Computed values

MACE-MPA-0 (machine-learned potential) gives NaCd2GaO4 in I-42m a cell volume of 244.4 Å³ and a number of formula units Z of 2.

GGA-PBEsol gives γ′-TiCo₃ a cell volume (Z = 1) of 44.58 Å³.

SevenNet-0 (machine-learned potential) predicts that ZrAlC2 in P4/mmm has a cell volume (Z = 1) of 48.06 Å³.

r2SCAN meta-GGA predicts that CoAlSi in F-43m has a cell volume (Z = 4) of 162.2 Å³ and a volume per atom of 13.52 Å³.

r2SCAN meta-GGA gives monoclinic Rh₂Si₃Bi in Pm a cell volume (78 atoms) of 1415 Å³.

r2SCAN+rVV10 gives rhombohedral GdSBr in R3̄m a cell volume (hexagonal axes, 18 atoms) of 513.2 Å³.

TPSS gives orthorhombic RuPt₃ in Cmmm a cell volume of 119.2 Å³, a number of formula units Z of 2 and a volume per atom of 14.90 Å³.

r2SCAN meta-GGA gives rhombohedral CdMoF₆ in R3̄ a cell volume (hexagonal axes) of 354.0 Å³ and a number of atoms in the cell of 24.

MACE-MPA-0 (machine-learned potential) gives cubic Li₂AgIn in F4̄3m a cell volume of 289.7 Å³ and a number of formula units Z of 4.

PET-OMat-S (machine-learned potential) predicts that Ga3BN3P in P3m1 has a cell volume (8 atoms) of 95.22 Å³ and a volume per atom of 11.90 Å³.

DFT-LDA gives cubic HfO2 in Fm-3m a cell volume of 124.1 Å³ and a number of formula units Z of 4.

r2SCAN meta-GGA predicts that Li3TeF in Pm-3m has a cell volume of 73.90 Å³ and a number of formula units Z of 1.

r2SCAN meta-GGA gives Ba2AgGe3 in Fmmm a cell volume of 1349 Å³, a number of formula units Z of 8 and a volume per atom of 28.11 Å³.

r2SCAN meta-GGA predicts that triclinic potassium trifluorostannate(II) (KSnF₃) in P1̄ has a cell volume of 746.0 Å³ and a number of formula units Z of 8.

PET-MAD-S 1.6 (machine-learned potential) predicts that AuSn4 in Ccce has a cell volume of 511.7 Å³ and a number of atoms in the cell of 20.

GGA-PBEsol gives Ru4IrCu3Al8 in Amm2 a cell volume (Z = 2) of 419.8 Å³.

GGA-PBEsol predicts that tetragonal FeCo₂Ni in P4/mmm has a cell volume (4 atoms) of 42.34 Å³.

MACE-MPA-0 (machine-learned potential) predicts that TiSiC2 in P-4m2 has a cell volume of 46.24 Å³ and a number of atoms in the cell of 4.

HSE06+D3(BJ) gives Hf2SnSSe5 in Cm a cell volume of 431.0 Å³ and a number of formula units Z of 2.

GGA-PBEsol predicts that monoclinic Hf₂TiNiSi₄ in Pm has a cell volume of 123.5 Å³ and a number of atoms in the cell of 8.

TPSS gives VFeSb in F-43m a cell volume (Z = 4) of 189.7 Å³.

GGA-PBEsol predicts that trigonal Ti₉Al₃C₂N in P3̄m1 has a cell volume (15 atoms) of 210.2 Å³ and a volume per atom of 14.01 Å³.

r2SCAN meta-GGA predicts that RuCoAl2 in Fm-3m has a cell volume (Z = 4) of 198.5 Å³.

DFT-LDA gives Al4PAsSb2 in P-4m2 a cell volume of 196.5 Å³ and a number of atoms in the cell of 8.